compound	symmetry	case	functional	remark	result	lab value
Na3Tl3FeO8	C2/m	-	r2SCAN meta-GGA	-	energy above the ground-state hull 47 meV atom⁻¹; cohesive energy per atom 3.68 eV/atom; volumetric mass density 7.02 g cm⁻³; E_form (SOC) -1.201 eV/atom	-
tetragonal Zn₉Rh₂La	I4₁/amd	-	r2SCAN meta-GGA	-	free-carrier plasma energy without interband screening 3.39 eV; smallest principal Drude plasma energy ħω_p 3.27 eV; lowest plasmon energy 13.01 eV; plasmonic quality factor −ε_1/ε_2 at 633 nm 0.36; solar absorptivity of the opaque material 34 %; visible light transmittance of a 10 nm film 23 %	-
melilite-type MgBa₂Si₂O₇	-	-	r2SCAN meta-GGA	-	dimensionless Fröhlich coupling strength for electrons 2.70; stabilisation energy of the electron polaron 146 meV; effective mass of the electron polaron 0.84 m₀; Fröhlich electron-phonon coupling parameter for holes 13.0; mean polar LO phonon energy 52 meV	-
monoclinic Al₃₂O₄₇	P2	wavelength: 193, thickness: 2000, diameter: 50, bias: 3, gap: HSE06, bands: semilocal	a photodiode's simulation (drift-diffusion, with HSE06's gap and AMSET on r2SCAN's bands)	-	photodiode f_3dB 3.54 GHz; quantum efficiency η at λ = 193 nm 100 %; bandwidth × quantum efficiency 3.54 GHz; photodiode saturation current density 256.5 A/cm²	-
monoclinic Fe₂AsP₃	Pm	-	r2SCAN meta-GGA	-	elastic constant C46 -3.0 GPa	-
monoclinic CoAcCsO₄	P2₁/m	-	HSE06 hybrid DFT	-	theoretical E_g 3.17 eV	-
hexagonal Co₃MnYB	P6/mmm	-	r2SCAN meta-GGA	-	formation energy E_f of the most favorable swap defect between two different elements 0.30 eV	-
monoclinic MoO₃	Pc	-	r2SCAN and r2SCAN+rVV10	-	largest electro-optic tensor element r_ij 36.1 pm/V; largest EO figure of merit n³r 453 pm/V; highest n³r normalized by the relative permittivity in the field direction 24.0 pm/V	-
SiO2	I4/mmm	-	r2SCAN shifted to the HSE06 gap	-	RI (long-wavelength limit) 1.38; ε_inf 1.89; optical constant n at 589 nm 1.38; long-wavelength birefringence 0.000; birefringence value (Δn) at λ = 589 nm 0.000; Abbe number 87	SiO2 (amorphous): refractive index 1.46 (glass); SiO2 (quartz, P3121): size of the birefringence 0.009 (approximate value); SiO2 (α-quartz, P3121): electronic permittivity 2.4
KDP-type NH₆AsO₄	-	-	HSE06 hybrid DFT	-	theoretical smallest direct band-gap energy E_g,dir 6.18 eV; bandgap calculated with spin–orbit coupling (SOC) 6.18 eV	-
orthorhombic Zr₃P₂	Pnma	-	r2SCAN meta-GGA	-	avg. Bader vol. (Zr) 15.8 Å3; avg. Bader vol. (P) 23.2 Å3	-
monoclinic Sn₂CaBa₃Sb₄	C2	-	DFT-LDA	doubtful: it includes the strain energy of another functional's geometry	formation energy -0.85 eV/atom	-
trigonal SnGe₂O₆	P3̄1m	-	HSE06 hybrid DFT	-	theoretical smallest direct band-gap energy E_g,dir 3.57 eV; volumetric mass density 6.60 g cm⁻³; energy relative to competing phases 22 meV atom⁻¹	-
rhombohedral InLiCs₂Cl₆	R3̄m	-	r2SCAN+rVV10	-	barycentre of the filled part of the Cl 3p band referenced to the valence band edge E_v -1.11 eV	-
trigonal S	P3₂21	-	DSH	doubtful: the cells may differ in a second way, such as a distortion that only some of them made, so their differences needn't come from the stated change	theoretical direct band gap 4.347 eV	-
tetragonal FeNb₄Si	P4/mcc	-	r2SCAN meta-GGA	-	EFG tensor eigenvalue V_zz for Nb 4.46 ×10²¹ V/m²; electric field gradient asymmetry η at the niobium nucleus 0.16; Nb NQCC (absolute value) 34.5 MHz; max. NQR freq. (Nb) 5.74 MHz; EFG tensor eigenvalue V_zz for Fe 0.83 ×10²¹ V/m²; electric field gradient asymmetry η at the iron nucleus 0.00	-
tetragonal SrS₃	P4̄2₁m	-	r2SCAN meta-GGA	-	slope of the VB edge energy vs. temperature at room temperature in a fixed cell 0.39 meV/K; zero-point renormalization of the valence band maximum at fixed lattice parameters 97 meV; VBM renormalization at room temperature without thermal expansion 176 meV	-
monoclinic P₂Se	P2₁/m	+0.75% (001) biaxial strain	rVV10	without LO-TO splitting	maximum zone-center phonon frequency (no LO-TO splitting) 434 cm^-1	-
BAl6Sb6As	R3m	-	DFT (PBEsol)	-	formation energy 0.00 eV/atom	-
YAgO2	P63/mmc	at 300 K	r2SCAN meta-GGA	-	κ_L ∥ a (within one 100 nm grain) 8.3 W/mK; lattice thermal conductivity along the b axis within a single 100 nm grain 8.3 W/mK; phonon thermal conductivity in the c direction inside one 100 nm grain 14 W/mK	-
rhombohedral Sn₂Ni₃Au₂(0001) slab	R3̄m	13.5 Å thick layer	MACE-MPA-0 (machine-learned potential)	-	surface formation energy 1.00 J m-2	-
hexagonal Mn₆Ge₂B	P6̄2m	-	r2SCAN meta-GGA	-	volume dependence of the magnetic moment, ∂ln m/∂ln V 0.67; bulk modulus (K) 123 GPa	-
monoclinic VUKO₆	P2₁/c	-	r2SCAN meta-GGA	-	average K Bader charge 0.91 e; average U Bader charge 3.06 e; average V Bader charge 2.28 e; average O Bader charge -1.04 e	-
hexagonal Hg₃Y	P6₃/mmc	-	r2SCAN meta-GGA	-	nearest-neighbour spacing d(Hg–Hg) 3.11 angstrom; minimum yttrium–mercury bond distance d_min 3.13 angstrom	-